Computed values

Task: estimate the SOGGA11 result for MgIr₂Sn₂ intermetallic (space group P3̄m1).
Answer: unit cell volume (5 atoms) 96.07 Å³

Task: estimate the PET-OMAD-S (machine-learned potential) result for ordered ZnS₀.₅Te₀.₅ (space group P3m1).
Answer: conventional cell volume 187.8 Å³, number of atoms in the cell 8 and volume per atom 23.48 Å³

Q: What does LDA+U give for RuAu₂O₂F₄ (space group C2/m)?
A: The volume of the conventional unit cell (18 atoms) is 262.4 Å³.

Task: estimate the DFT-PBEsol result for ordered Cd₀.₅Zn₀.₅Se₀.₂₅Te₀.₇₅ (space group Pmm2).
Answer: cell volume 235.1 Å³ and number of atoms in the cell 8

Task: estimate the r2SCAN+rVV10 result for C₁₂H₂₂Er₂O₂₃ (space group P1).
Answer: unit cell volume 529.8 Å³ and number of formula units Z 1

Task: estimate the r2SCAN+rVV10 result for CoN₂Se₂ (space group C2/m).
Answer: cell volume V (Z = 2) 190.2 Å³

Q: What does DFT-HSE06 give for TaNbW4 (space group P-1)?
A: The cell volume is 196.8 Å³, the number of formula units Z is 2 and the volume per atom is 16.40 Å³.

Task: estimate the r2SCAN+SOC result for Ag2SnH6 (space group P-3m1).
Answer: cell volume 122.3 Å³ and number of atoms in the cell 9

Q: What does DFT-r2SCAN give for TiNb intermetallic (space group Pmma)?
A: The conventional cell volume (Z = 6) is 212.6 Å³.

Q: What does DFT-r2SCAN give for PbZnTe₂ (lead zinc telluride) (space group P4̄m2)?
A: The cell volume is 148.1 Å³ and the number of atoms in the cell is 4.

Q: What does SevenNet-l3i5 (machine-learned potential) give for Pb₆HgZnS₈ (lead mercury zinc sulfide) (space group P2/m)?
A: The unit cell volume is 437.8 Å³ and the number of formula units Z is 1.

Task: estimate the DFT-PBEsol result for Ni₅Ga₆ intermetallic (space group Immm).
Answer: cell volume V 275.9 Å³ and number of formula units Z 2

Q: What does SG4 give for Ga3B5N7P (space group P3m1)?
A: The volume of the conventional unit cell (Z = 1) is 136.5 Å³ and the volume per atom is 8.531 Å³.

Q: What does HSEsol give for Cs₂SnAs₂ (cesium tin arsenide) (space group Ibam)?
A: The cell volume V (Z = 4) is 776.4 Å³.

Task: estimate the DFT-PBEsol result for CoNi₅Cu₄ intermetallic (space group P4/mmm).
Answer: cell volume (Z = 1) 107.1 Å³

Task: estimate the RPBE result for NaCl-type InP.
Answer: volume of the conventional unit cell 173.8 Å³ and number of formula units Z 4

Task: estimate the r2SCAN+rVV10 result for Fr₃KSe₂ (francium potassium selenide) (space group P4̄m2).
Answer: volume of the conventional unit cell 289.6 Å³, number of atoms in the cell 6 and volume per atom 48.26 Å³

Task: estimate the DFT-PBEsol result for MgHg₇SSe₇ (space group P3m1).
Answer: cell volume 449.2 Å³, number of formula units Z 1 and volume per atom 28.08 Å³

Q: What does MEAM (force field) give for Pt₃Cu₇ intermetallic (space group C2/m)?
A: The unit-cell volume (20 atoms) is 257.9 Å³.

Task: estimate the DFT-r2SCAN result for Ti2FeCoSb2 (space group R3m) (remark: doubtful).
Answer: unit cell volume (hexagonal axes, 18 atoms) 310.7 Å³

Q: What does GFN1-xTB (tight binding) give for Cu4I3Cl (space group P-43m)?
A: The volume of the conventional unit cell is 219.0 Å³, the number of formula units Z is 1 and the volume per atom is 27.38 Å³.

Task: estimate the MACE-MPA-0+D3(BJ) (machine-learned potential) result for ordered Mg₂Hf₀.₅Ti₀.₅O₄ (space group P222₁).
Answer: unit cell volume (28 atoms) 316.2 Å³ and volume per atom 11.29 Å³

Q: What does DFT-PBEsol give for Hg₄SnS₅ (mercury tin sulfide) (space group R3̄m)?
A: The cell volume (hexagonal axes, 30 atoms) is 628.0 Å³.

Task: estimate the DFT-PBE result for Ge₄SnSiN₈ (space group Pm).
Answer: cell volume 181.0 Å³ and number of formula units Z 1